DFT results

Q: What does Tersoff (force field) give for diamond cubic Si?
A: The unit-cell volume (8 atoms) is 160.3 Å³.